Formula, Space group, Case, Functional, Result, experiment
monoclinic niobium diarsenide, #12, -, r2SCAN+rVV10, magnetization M 0.00 μB/atom, -
tetragonal selenium(IV) bromide, #139, -, r2SCAN+D4, E_form 0.04 eV per atom, "SeBr4 (phase not stated): formation enthalpy -70 kJ/mol, or -0.1451 eV/atom (298.15 K)"
orthorhombic hafnium germanate, #65, "+3% biaxial strain in the (001) plane, other dimensions held", LDA, calculated band gap 1.41 eV, -
monoclinic CoFe3O6, #8, -, r2SCAN+U, largest local moment 3.89 μ_B; μ_0M_s 0.11 T; ferromagnetic stabilization energy relative to the lowest competing magnetic order -266 meV per magnetic atom, -